Computed values

Rh3VGe2 [P2_1/m, no. 11]; DFT-r2SCAN; conventional cell volume (Z = 2) 169.6 Å³
In2V3TiGe2 [P3m1, no. 156]; r2SCAN+rVV10; conventional cell volume (8 atoms) 140.4 Å³
V3MgSi2O8 [R-3m, no. 166]; DFT-r2SCAN; conventional cell volume (hexagonal axes, Z = 3) 409.5 Å³; volume per atom 9.750 Å³
ZnLaP [Cmcm, no. 63]; DFT-PBEsol; conventional cell volume (Z = 4) 241.7 Å³
Al12RuY4 [Im-3m, no. 229]; DFT-r2SCAN; conventional cell volume (34 atoms) 639.2 Å³
Ag5Mn4O10 [P1]; r2SCAN+U; conventional cell volume (19 atoms) 234.1 Å³
Zr2SSe3 [P3m1, no. 156]; vdW-DF-cx; conventional cell volume (6 atoms) 145.2 Å³
BiInLu2O6 [R3, no. 146]; DFT-r2SCAN; conventional cell volume (hexagonal axes, 30 atoms) 423.0 Å³; volume per atom 14.10 Å³
NSe2O [P-1, no. 2]; r2SCAN+D3(BJ) (remark: doubtful: two programs disagree under rVV10); conventional cell volume 310.9 Å³; number of formula units Z 4
SnHgCuAgS4 [I-4, no. 82]; PET-OMat-S (machine-learned potential); conventional cell volume 376.4 Å³; number of atoms in the cell 16; volume per atom 23.53 Å³
ZnPbSTe [R3m, no. 160]; DFT-PBEsol; conventional cell volume (hexagonal axes) 351.5 Å³; number of formula units Z 3
Rb6H5Cl [C2/m]; r2SCAN+rVV10; conventional cell volume 675.8 Å³; number of formula units Z 2; volume per atom 28.16 Å³